DFT results

PET-MAD-S 1.6 (machine-learned potential) run on beta-Nb2C (space group P-31m) finished: volume of the conventional unit cell = 127.1 Å³, number of atoms in the cell = 9
r2SCAN run on Ni14CuIn (space group Amm2) finished: volume of the conventional unit cell (32 atoms) = 356.8 Å³
PET-OMat-S (machine-learned potential) run on YAl (space group Pm-3m) finished: volume of the conventional unit cell = 46.64 Å³, number of atoms in the cell = 2
r2SCAN run on Mg7Si3Te (space group R3m) finished: volume of the conventional unit cell (hexagonal axes) = 783.4 Å³, number of formula units Z = 3
r2SCAN run on KSrCO3F (space group P-6m2) finished: volume of the conventional unit cell = 112.7 Å³, number of atoms in the cell = 7
HSE06 run on MgZnTeSe (space group R3m) finished: volume of the conventional unit cell (hexagonal axes, 12 atoms) = 334.4 Å³, volume per atom = 27.87 Å³
LDA run on NbWHfTiO8 (space group Pm) finished: volume of the conventional unit cell (12 atoms) = 134.3 Å³
PBEsol run on Mg6In2N (space group P4/mmm) finished: volume of the conventional unit cell (9 atoms) = 171.0 Å³
AM05+U run on Li3NbS4 (space group P-43m) finished: volume of the conventional unit cell (Z = 1) = 227.9 Å³, volume per atom = 28.48 Å³
PW91 run on PtAu (space group P4/mmm) finished: volume of the conventional unit cell (Z = 1) = 33.67 Å³, volume per atom = 16.83 Å³
r2SCAN run on alpha-ZrSi (space group Pnma) finished: volume of the conventional unit cell = 141.3 Å³, number of atoms in the cell = 8
rVV10 run on CTe2 (space group P42/mnm) finished: volume of the conventional unit cell = 209.5 Å³, number of formula units Z = 2, volume per atom = 34.91 Å³
r2SCAN+rVV10 run on Th2NiC2 (space group I4/mmm) finished: volume of the conventional unit cell (10 atoms) = 173.0 Å³, volume per atom = 17.30 Å³
PET-OMAD-S (machine-learned potential) run on In6AsSb5 (space group P3m1) finished: volume of the conventional unit cell (Z = 1) = 402.5 Å³
r2SCAN run on NbCu4Al8 (space group I4/mmm) finished: volume of the conventional unit cell = 367.1 Å³, number of formula units Z = 2, volume per atom = 14.12 Å³
PBE run on LaYO3 (space group R3c) finished: volume of the conventional unit cell (hexagonal axes, 30 atoms) = 480.0 Å³
PET-OMAD-S (machine-learned potential) run on MgLaPt4Al2 (space group R-3m) finished: volume of the conventional unit cell (hexagonal axes, 24 atoms) = 421.1 Å³, volume per atom = 17.54 Å³
r2SCAN run on NiZrS2 (space group Pnma) finished: volume of the conventional unit cell = 275.2 Å³, number of atoms in the cell = 16
r2SCAN run on SrYbH2Cl2 (space group P4mm) finished: volume of the conventional unit cell (Z = 1) = 107.0 Å³, volume per atom = 17.83 Å³
PBE run on α-Ti (space group P63/mmc) finished: volume of the conventional unit cell = 34.59 Å³, number of atoms in the cell = 2, volume per atom = 17.30 Å³
r2SCAN run on Na2FeP (space group P4/nmm) finished: volume of the conventional unit cell (8 atoms) = 172.6 Å³
rev-vdW-DF2 run on PdICl (space group P21212) finished: volume of the conventional unit cell (Z = 4) = 344.5 Å³
HSE06 run on FeRuCuAl3 (space group I4/mmm) finished: volume of the conventional unit cell = 303.6 Å³, number of formula units Z = 4
r2SCAN+U+rVV10 run on Mn2IBr2F (space group P3m1) finished: volume of the conventional unit cell (Z = 1) = 142.7 Å³, volume per atom = 23.79 Å³